1. hexagonal PtRu5 in P-62m, #189, (10-11)-oriented surface, Ru termination above Ru, Ru, Ru and Pt: r2SCAN E_vac − EF 4.48 eV
2. tetragonal CoFe7Rh6 in P4/mmm, #123, (110)-oriented surface: r2SCAN E_vac − EF 4.80 eV
3. orthorhombic AlPt2 in Pnma, #62, (100)-oriented surface, 10.8 Å thin film: HSE06 E_vac − EF 4.63 eV
4. hexagonal AuSiTh in P-6m2, #187, (10-11)-oriented surface, Au termination above Th: r2SCAN E_vac − EF 3.40 eV